First-principles data

| crystal | space group | method | result |
|---|---|---|---|
| Cs2KRhH6 (cesium potassium rhodium hydride) | Fm-3m | DFT-r2SCAN | electron density of states mass 2.2 m_e; effective density of conduction states at 300 K 8.2e+19 per cm³; distance to the next conduction band 1.25 eV; hole mass 29 m_e; hole density of states mass 35 m_e; effective density of valence states at 300 K 5.3e+21 per cm³ |
| Cs4Be3O5 (cesium beryllium oxide) | C2/c | DFT-r2SCAN | electron density of states mass 0.44 m_e; effective density of conduction states at 300 K 7.4e+18 per cm³; distance to the next conduction band 0.18 eV; hole mass 7.6 m_e; hole density of states mass 11 m_e; effective density of valence states at 300 K 9.1e+20 per cm³ |
| Na2Ni2PaS4 (sodium nickel protactinium sulfide) | C2/m | DFT-r2SCAN | electron density of states mass 3.4 m_e; effective density of conduction states at 300 K 1.6e+20 per cm³; distance to the next conduction band of its spin 0.36 eV; hole mass 2.8 m_e; hole density of states mass 7.6 m_e; effective density of valence states at 300 K 5.3e+20 per cm³ |
| silicon(IV) oxide (SiO2) | C2/m | DFT-r2SCAN | electron density of states mass 0.61 m_e; effective density of conduction states at 300 K 1.2e+19 per cm³; distance to the next conduction band 0.44 eV; hole mass 7.3 m_e; hole density of states mass 6.9 m_e; effective density of valence states at 300 K 4.5e+20 per cm³ |